Compound  Symmetry  Theory  ΔVZP/V_static [% of volume]  V(300 K) [A^3/atom]  Theoretical density at a temperature of 300 K [g/cm3]  Bulk modulus without zero-point or thermal effects [GPa]  Bulk modulus B at 0 K [GPa]  Bulk modulus B at 300 K [GPa]
NiCu3  Pm-3m  r2SCAN meta-GGA  0.58  11.28  9.17  179  174  168